When Rh<sub>5</sub>Si<sub>3</sub> (No. 55) is calculated with r²SCAN, the volume of the conventional unit cell (16 atoms) is 212.0 Å³.
When HfCuAl (No. 216) is calculated with optB88-vdW, the volume of the unit cell (Z = 4) is 214.4 Å³.
We ran r²SCAN on orthorhombic perovskite CaZrO<sub>3</sub> and found that its cell volume V (20 atoms) is 258.0 Å³.
When Ir<sub>6</sub>ZnAl<sub>5</sub> (No. 65) is calculated with r²SCAN, the unit cell volume is 321.1 Å³ and the number of formula units Z is 2.
When SrCaSSe (No. 160) is calculated with PBEsol, the unit cell volume (hexagonal axes, 12 atoms) is 311.9 Å³.
We ran r²SCAN+rVV10 on HfNi<sub>4</sub>As<sub>4</sub> (No. 6) and found that its unit-cell volume is 1038 Å³ and its number of formula units Z is 8.
When Hg<sub>3</sub>Pb<sub>4</sub>S<sub>3</sub>Se<sub>4</sub> (No. 160) is calculated with PBEsol, the unit cell volume (hexagonal axes) is 1038 Å³ and the number of atoms in the cell is 42.
When InGa<sub>2</sub>P<sub>2</sub>Sb (No. 8) is calculated with r²SCAN, the cell volume V is 295.6 Å³ and the number of formula units Z is 2.
When Ba6Ni3ScHfRuO18 (R3m) is calculated with r²SCAN+U, the volume of the unit cell (hexagonal axes) is 1187 Å³ and the number of formula units Z is 3.
We ran r²SCAN on Cd<sub>3</sub>ZnSTe<sub>3</sub> (No. 160) and found that its unit-cell volume (hexagonal axes) is 742.7 Å³ and its number of formula units Z is 3.
We ran r²SCAN on Hf<sub>2</sub>Te (No. 12) and found that its unit cell volume (72 atoms) is 1912 Å³.
When SrMg2O3 (C2/m) is calculated with r²SCAN, the volume of the conventional unit cell (Z = 4) is 304.8 Å³.